DFT results

| compound | space group | functional | magnetic moment per formula unit [μB] |
|---|---|---|---|
| HfCoNiSi2 | I-4m2, #119 | vdW-DF-cx | 0.00 |
| K2Ba2Pt | P3m1 | r2SCAN+rVV10 | 0.00 |